Q: What does r2SCAN give for La₂Mg₄NiIr [Amm2]?
A: The energy above the hull (EAH) is 1 meV per atom, the cohesive energy (E_coh) is 3.66 eV/atom, the Fermi-level density of states is 0.63 per eV per atom, the bare linear specific-heat coefficient γb is 11.76 mJ/(mol K²), the density ρ is 5.74 g/cm3 and the formation energy per atom including spin-orbit coupling is -0.347 eV/atom.

Q: What does PBEsol+DMFT give for W₂Mo(001) surface [Cmcm] (6.7 Å film)?
A: The Sommerfeld constant is 6.288 mJ/(mol K²).

Q: What does r2SCAN+rVV10 give for NaGaTe₂ [I4/mcm]?
A: The constant-volume heat capacity at 50 K is 50.0 J/(mol K), the constant-volume heat capacity at 100 K is 78.8 J/(mol K), the constant-volume heat capacity at 200 K is 93.2 J/(mol K), the constant-volume heat capacity at 298 K is 96.8 J/(mol K), the constant-volume heat capacity at 600 K is 99.2 J/(mol K) and the constant-volume heat capacity at 1000 K is 99.6 J/(mol K).

Q: What does PBEsol+DMFT give for FeCo5Pd [R3m] (-0.8% uniaxial strain along [11-20])?
A: The Sommerfeld constant is 101.50 mJ/(mol K²).

Q: What does r2SCAN give for Zr₂TaAlB₈ [P6/mmm]?
A: The energy above the hull (EAH) is 52 meV per atom, the cohesive energy (E_coh) is 6.73 eV/atom, the Fermi-level density of states is 0.19 per eV per atom, the bare linear specific-heat coefficient γb is 5.5 mJ/(mol K²), the density ρ is 6.92 g/cm3 and the formation energy per atom including spin-orbit coupling is -0.693 eV/atom.

Q: What does PBEsol+DMFT give for FeMn₃B₂ [Fmm2]?
A: The Sommerfeld constant is 21.600 mJ/(mol K²).

Q: What does r2SCAN give for Y12Fe6Sn [Im-3]?
A: The energy above the hull (EAH) is 94 meV per atom, the cohesive energy (E_coh) is 4.29 eV/atom, the Fermi-level density of states is 0.89 per eV per atom, the bare linear specific-heat coefficient γb is 39.9 mJ/(mol K²), the density ρ is 5.31 g/cm3 and the formation energy per atom including spin-orbit coupling is -0.045 eV/atom.

Q: What does r2SCAN give for SrNi₂Ir [R3m]?
A: The energy above the hull (EAH) is 49 meV per atom, the cohesive energy (E_coh) is 4.69 eV/atom, the Fermi-level density of states is 0.70 per eV per atom, the bare linear specific-heat coefficient γb is 6.64 mJ/(mol K²), the density ρ is 8.34 g/cm3 and the formation energy per atom including spin-orbit coupling is -0.133 eV/atom.

Q: What does r2SCAN give for CaLaPt₄In₂ [P6̄m2]?
A: The energy above the hull (EAH) is 49 meV per atom, the cohesive energy (E_coh) is 5.11 eV/atom, the Fermi-level density of states is 0.39 per eV per atom, the bare linear specific-heat coefficient γb is 7.44 mJ/(mol K²), the density ρ is 11.65 g/cm3 and the formation energy per atom including spin-orbit coupling is -0.879 eV/atom.

Q: What does r2SCAN give for ScZr2 [P6/mmm]?
A: The energy above the hull (EAH) is 11 meV per atom, the cohesive energy (E_coh) is 5.14 eV/atom, the Fermi-level density of states is 1.04 per eV per atom, the bare linear specific-heat coefficient γb is 7.35 mJ/(mol K²) and the density ρ is 5.47 g/cm3.

Q: What does r2SCAN give for LaPt₂GeSi [P4/nmm]?
A: The energy above the hull (EAH) is 0.0 meV per atom, the cohesive energy (E_coh) is 5.89 eV/atom, the Fermi-level density of states is 0.51 per eV per atom, the bare linear specific-heat coefficient γb is 6.05 mJ/(mol K²), the density ρ is 11.09 g/cm3 and the formation energy per atom including spin-orbit coupling is -1.103 eV/atom.

Task: estimate the r2SCAN result for CaYCo₄Ge₄ [P4/mmm].
Answer: energy above the hull (EAH) 6 meV per atom, cohesive energy (E_coh) 4.53 eV/atom, Fermi-level density of states 0.39 per eV per atom, bare linear specific-heat coefficient γb 9.2 mJ/(mol K²) and density ρ 6.84 g/cm3